{"formula": "trigonal KSc2O2N", "sg": "P-3m1", "xc": "r²SCAN+rVV10", "M_tot per f.u. [μB]": 0.00}
{"formula": "orthorhombic La2NCl3", "sg": "Ibam", "xc": "r²SCANh", "M_tot per f.u. [μB]": 0.00}
{"formula": "hexagonal yttrium indium sulfide (YInS2)", "sg": "P63/mmc", "xc": "r²SCAN+rVV10", "M_tot per f.u. [μB]": 0.00}
{"formula": "tetragonal pentatungsten trisilicide", "xc": "r2SCAN meta-GGA", "M_tot per f.u. [μB]": 0.00}
{"formula": "monoclinic As4Te4", "sg": "P21/c", "xc": "r²SCAN+rVV10", "M_tot per f.u. [μB]": 0.00}
{"formula": "orthorhombic silver gold chloride (AgAuCl2)", "sg": "Pccm", "xc": "vdW-DF-cx", "M_tot per f.u. [μB]": 0.00}
{"formula": "monoclinic calcium platinum gallium oxide (Ca2PtGaO6)", "sg": "P21/c", "xc": "r2SCAN meta-GGA", "M_tot per f.u. [μB]": 0.00}
{"formula": "tetragonal BiHgO2I", "sg": "P4mm", "xc": "rev-vdW-DF2", "M_tot per f.u. [μB]": 0.00}
{"formula": "hexagonal thorium platinum silicide (ThPtSi)", "sg": "P-6m2", "xc": "r2SCAN meta-GGA", "M_tot per f.u. [μB]": 0.00}
{"formula": "tetragonal nickel gallium arsenide (Ni14GaAs)", "sg": "P4/mmm", "xc": "r2SCAN meta-GGA", "M_tot per f.u. [μB]": 8.04}
{"formula": "monoclinic potassium indium bismuth antimonide (K2In2BiSb)", "sg": "C2/m", "xc": "r²SCAN+rVV10", "M_tot per f.u. [μB]": 0.00}
{"formula": "triclinic niobium selenide (NbSe5)", "sg": "P-1", "xc": "r²SCAN+rVV10", "M_tot per f.u. [μB]": 0.00}